First-principles data

Cu1 F6 Sr1 (space group R-3m, No. 166) by r²SCAN => electric field gradient V_zz at Sr -2.05 ×10²¹ V/m², η of the EFG at Sr 0.00, Sr quadrupolar coupling magnitude 15.1 MHz, max. NQR freq. (Sr) 2.52 MHz, electric field gradient V_zz at Cu 0.25 ×10²¹ V/m², η of the EFG at Cu 0.00